First-principles data

formula; space group; theory; result
Ta2Nb6Mo; P-1; DFT (r2SCAN); "mean Bader charge (Ta) -0.13 e; mean Bader charge (Nb) 0.14 e; mean Bader charge (Mo) -0.60 e"
CoP₄O₁₂; P1̄, No. 2; r²SCAN+U; "mean Bader charge (Co) 1.94 e; mean Bader charge (P) 3.87 e; mean Bader charge (O) -1.45 e"
Rb₃LiCu₂Br₈; C2/m, No. 12; r²SCAN+U+rVV10; "mean Bader charge (Rb) 0.87 e; mean Bader charge (Li) 0.91 e; mean Bader charge (Cu) 0.77 e; mean Bader charge (Br) -0.63 e"
NaPbO(AsO₄); C2/c, No. 15; DFT (r2SCAN); "mean Bader charge (Na) 0.90 e; mean Bader charge (Pb) 2.24 e; mean Bader charge (As) 2.82 e; mean Bader charge (O) -1.19 e"
Ca₄AgGa; C2/c, No. 15; DFT (r2SCAN); "mean Bader charge (Ca) 1.21 e; mean Bader charge (Ag) -2.02 e; mean Bader charge (Ga) -2.83 e"
RbHgInI₄; C2/m, No. 12; r²SCAN+rVV10; "mean Bader charge (Rb) 0.85 e; mean Bader charge (Hg) 0.00 e; mean Bader charge (In) 1.11 e; mean Bader charge (I) -0.49 e"
NaTl₂In₃Br₆; C2/m, No. 12; r²SCAN+rVV10; "mean Bader charge (Na) 0.87 e; mean Bader charge (Tl) 0.66 e; mean Bader charge (In) 0.72 e; mean Bader charge (Br) -0.72 e"
Y₂Pd₆Si; R3̄m, No. 166; DFT (r2SCAN); "mean Bader charge (Y) 1.81 e; mean Bader charge (Pd) -0.76 e; mean Bader charge (Si) 0.95 e"
Hf₂TaCo₂; Immm, No. 71; DFT (r2SCAN); "mean Bader charge (Hf) 1.42 e; mean Bader charge (Ta) 0.22 e; mean Bader charge (Co) -1.53 e"
Sr₄SbAsN; Cmcm, No. 63; r²SCAN+rVV10; "mean Bader charge (Sr) 1.39 e; mean Bader charge (Sb) -1.91 e; mean Bader charge (As) -1.94 e; mean Bader charge (N) -1.72 e"
TiZn₄; Imma, No. 74; DFT (r2SCAN); "mean Bader charge (Ti) 1.25 e; mean Bader charge (Zn) -0.31 e"
Sc₄MgPd₃; P4/mmm, No. 123; DFT (r2SCAN); "mean Bader charge (Sc) 1.48 e; mean Bader charge (Mg) 1.08 e; mean Bader charge (Pd) -2.34 e"
Sc₅Mg₂Pd₂In; P4/mbm, No. 127; DFT (r2SCAN); "mean Bader charge (Sc) 1.37 e; mean Bader charge (Mg) 0.59 e; mean Bader charge (Pd) -2.91 e; mean Bader charge (In) -2.22 e"
KPuH₂Br₈; P1̄, No. 2; r²SCAN+rVV10; "mean Bader charge (K) 0.87 e; mean Bader charge (Pu) 2.05 e; mean Bader charge (H) 0.21 e; mean Bader charge (Br) -0.42 e"
MgCo₂Al; P4/mmm, No. 123; DFT (r2SCAN); "mean Bader charge (Mg) 1.56 e; mean Bader charge (Co) -1.65 e; mean Bader charge (Al) 1.75 e"
TaVSb₄; Cm, No. 8; DFT (r2SCAN); "mean Bader charge (Ta) 0.96 e; mean Bader charge (V) 0.91 e; mean Bader charge (Sb) -0.47 e"
LiTlMoO₄; Cm, No. 8; DFT (r2SCAN); "mean Bader charge (Li) 0.90 e; mean Bader charge (Tl) 0.82 e; mean Bader charge (Mo) 2.71 e; mean Bader charge (O) -1.11 e"
La₆ScTe₈; R3̄, No. 148; r²SCAN+rVV10; "mean Bader charge (La) 1.51 e; mean Bader charge (Sc) 1.47 e; mean Bader charge (Te) -1.32 e"
Ca2NiTiO6; R-3; r²SCAN+U; "mean Bader charge (Ca) 1.61 e; mean Bader charge (Ni) 1.60 e; mean Bader charge (Ti) 2.34 e; mean Bader charge (O) -1.19 e"
La₂Pd₄Ge₃As; P4mm, No. 99; DFT (r2SCAN); "mean Bader charge (La) 1.61 e; mean Bader charge (Pd) -0.53 e; mean Bader charge (Ge) -0.16 e; mean Bader charge (As) -0.61 e"
Mg2Au3In; P4/mmm; DFT (r2SCAN); "mean Bader charge (Mg) 1.63 e; mean Bader charge (Au) -1.29 e; mean Bader charge (In) 0.60 e"
Li₃Ag₃P₂S₈; P1, No. 1; DFT (r2SCAN); "mean Bader charge (Li) 0.89 e; mean Bader charge (Ag) 0.46 e; mean Bader charge (P) 1.56 e; mean Bader charge (S) -0.89 e"
VNi₂P₃; Pmc2₁, No. 26; DFT (r2SCAN); "mean Bader charge (V) 1.21 e; mean Bader charge (Ni) 0.18 e; mean Bader charge (P) -0.52 e"
La₂Mg₄RuPt; Amm2, No. 38; DFT (r2SCAN); "mean Bader charge (La) 1.13 e; mean Bader charge (Mg) 1.05 e; mean Bader charge (Ru) -3.28 e; mean Bader charge (Pt) -3.17 e"
InGeS₃; C2/m, No. 12; r²SCAN+rVV10; "mean Bader charge (In) 1.02 e; mean Bader charge (Ge) 1.40 e; mean Bader charge (S) -0.81 e"
TiSeS; R3m, No. 160; r²SCAN+rVV10; "mean Bader charge (Ti) 1.78 e; mean Bader charge (Se) -0.81 e; mean Bader charge (S) -0.97 e"
NaMgMn₂O₄; P1̄, No. 2; r²SCAN+U; "mean Bader charge (Na) 0.85 e; mean Bader charge (Mg) 1.75 e; mean Bader charge (Mn) 1.62 e; mean Bader charge (O) -1.46 e"
LaIrGeSi; Cmcm, No. 63; DFT (r2SCAN); "mean Bader charge (La) 1.58 e; mean Bader charge (Ir) -1.86 e; mean Bader charge (Ge) -0.58 e; mean Bader charge (Si) 0.86 e"
Li2CdSiO4; Pnma; DFT (r2SCAN); "mean Bader charge (Li) 0.90 e; mean Bader charge (Cd) 1.28 e; mean Bader charge (Si) 3.30 e; mean Bader charge (O) -1.59 e"
Cu₁₁Al₉; P2/m, No. 10; DFT (r2SCAN); "mean Bader charge (Cu) -1.23 e; mean Bader charge (Al) 1.50 e"
CaAgAu; C2/m, No. 12; DFT (r2SCAN); "mean Bader charge (Ca) 1.43 e; mean Bader charge (Ag) -0.45 e; mean Bader charge (Au) -0.99 e"
SrMg₂Au₂In; P3̄m1, No. 164; DFT (r2SCAN); "mean Bader charge (Sr) 1.42 e; mean Bader charge (Mg) 1.51 e; mean Bader charge (Au) -2.03 e; mean Bader charge (In) -0.36 e"